First-principles data

- In3Ga8Sn (P3m1, trigonal): r2SCAN principal component of the electric field gradient at the tin site -3.76 ×10²¹ V/m², EFG asymmetry parameter η at the Sn site 0.00
- BaBiO3 (R-3, rhombohedral): r2SCAN principal component of the electric field gradient at the barium site 4.38 ×10²¹ V/m², EFG asymmetry parameter η at the Ba site 0.00, Ba quadrupolar coupling constant C_Q (absolute value) 25.0 MHz, maximum barium nuclear quadrupole resonance (NQR) frequency 12.5 MHz, EFG asymmetry parameter η at the Bi site 0.00
- Y2RhTe (R3m, rhombohedral): r2SCAN+rVV10 principal component of the electric field gradient at the rhodium site 1.08 ×10²¹ V/m², EFG asymmetry parameter η at the Rh site 0.00, principal component of the electric field gradient at the tellurium site 14.6 ×10²¹ V/m², EFG asymmetry parameter η at the Te site 0.00
- Ti2Ta (P6/mmm, hexagonal): r2SCAN principal component of the electric field gradient at the titanium site 1.40 ×10²¹ V/m², EFG asymmetry parameter η at the Ti site 0.00, Ti quadrupolar coupling constant C_Q (absolute value) 8.36 MHz, maximum titanium nuclear quadrupole resonance (NQR) frequency 1.79 MHz, principal component of the electric field gradient at the tantalum site -3.92 ×10²¹ V/m², EFG asymmetry parameter η at the Ta site 0.00
- La2RhIr3Sb4 (P-4m2): r2SCAN principal component of the electric field gradient at the lanthanum site 2.06 ×10²¹ V/m², EFG asymmetry parameter η at the La site 0.68, La quadrupolar coupling constant C_Q (absolute value) 10.3 MHz, maximum lanthanum nuclear quadrupole resonance (NQR) frequency 2.09 MHz, principal component of the electric field gradient at the rhodium site -5.27 ×10²¹ V/m², EFG asymmetry parameter η at the Rh site 0.00
- Sr2Pt6Ge3 (P-62m, hexagonal): r2SCAN principal component of the electric field gradient at the strontium site 3.95 ×10²¹ V/m², EFG asymmetry parameter η at the Sr site 0.00, Sr quadrupolar coupling constant C_Q (absolute value) 29.1 MHz, maximum strontium nuclear quadrupole resonance (NQR) frequency 4.86 MHz, principal component of the electric field gradient at the germanium site 7.80 ×10²¹ V/m², EFG asymmetry parameter η at the Ge site 0.61
- FrNaPo (P4/nmm): r2SCAN+rVV10 principal component of the electric field gradient at the polonium site 3.71 ×10²¹ V/m², EFG asymmetry parameter η at the Po site 0.00
- BaPtCd2 (Cmcm, orthorhombic): r2SCAN principal component of the electric field gradient at the barium site 7.91 ×10²¹ V/m², EFG asymmetry parameter η at the Ba site 0.70, Ba quadrupolar coupling constant C_Q (absolute value) 45.1 MHz, maximum barium nuclear quadrupole resonance (NQR) frequency 24.4 MHz, principal component of the electric field gradient at the cadmium site 6.01 ×10²¹ V/m², EFG asymmetry parameter η at the Cd site 0.51
- CaAgBiSe3 (P21/m, monoclinic): r2SCAN+rVV10 principal component of the electric field gradient at the silver site 3.93 ×10²¹ V/m², EFG asymmetry parameter η at the Ag site 0.18, principal component of the electric field gradient at the calcium site 1.13 ×10²¹ V/m², EFG asymmetry parameter η at the Ca site 0.59, Ca quadrupolar coupling constant C_Q (absolute value) 1.12 MHz, maximum calcium nuclear quadrupole resonance (NQR) frequency 0.231 MHz
- Sr3NbAs3O (Pnma, orthorhombic): r2SCAN+rVV10 principal component of the electric field gradient at the niobium site -5.01 ×10²¹ V/m², EFG asymmetry parameter η at the Nb site 0.38, Nb quadrupolar coupling constant C_Q (absolute value) 38.8 MHz, maximum niobium nuclear quadrupole resonance (NQR) frequency 6.39 MHz, principal component of the electric field gradient at the oxygen site -0.41 ×10²¹ V/m², EFG asymmetry parameter η at the O site 0.65
- CsEuFeO3 (Cmcm, orthorhombic): r2SCAN+U principal component of the electric field gradient at the cesium site -6.38 ×10²¹ V/m², EFG asymmetry parameter η at the Cs site 0.57, Cs quadrupolar coupling constant C_Q (absolute value) 0.529 MHz, maximum cesium nuclear quadrupole resonance (NQR) frequency 0.109 MHz, principal component of the electric field gradient at the iron site -12.2 ×10²¹ V/m², EFG asymmetry parameter η at the Fe site 0.00
- La6AuTe2 (P-62m): r2SCAN+rVV10 principal component of the electric field gradient at the tellurium site -5.83 ×10²¹ V/m²
- Sc2IrPd3Si4 (P-4m2): r2SCAN principal component of the electric field gradient at the scandium site 1.63 ×10²¹ V/m², EFG asymmetry parameter η at the Sc site 0.03, Sc quadrupolar coupling constant C_Q (absolute value) 8.66 MHz, maximum scandium nuclear quadrupole resonance (NQR) frequency 1.86 MHz
- La8AuZn2 (C2/m, monoclinic): r2SCAN principal component of the electric field gradient at the zinc site -2.94 ×10²¹ V/m², EFG asymmetry parameter η at the Zn site 0.24, Zn quadrupolar coupling constant C_Q (absolute value) 8.68 MHz, maximum zinc nuclear quadrupole resonance (NQR) frequency 2.57 MHz
- Y3HfSb5 (P63/mcm, hexagonal): r2SCAN+rVV10 principal component of the electric field gradient at the yttrium site 1.54 ×10²¹ V/m², EFG asymmetry parameter η at the Y site 0.75, principal component of the electric field gradient at the hafnium site -18.8 ×10²¹ V/m², EFG asymmetry parameter η at the Hf site 0.00, Hf quadrupolar coupling constant C_Q (absolute value) 1530 MHz, maximum hafnium nuclear quadrupole resonance (NQR) frequency 328 MHz
- RbH5P2O8 (C2/c, monoclinic): r2SCAN principal component of the electric field gradient at the rubidium site -4.22 ×10²¹ V/m², EFG asymmetry parameter η at the Rb site 0.80, Rb quadrupolar coupling constant C_Q (absolute value) 13.6 MHz, maximum rubidium nuclear quadrupole resonance (NQR) frequency 7.51 MHz, principal component of the electric field gradient at the phosphorus site 2.40 ×10²¹ V/m², EFG asymmetry parameter η at the P site 0.95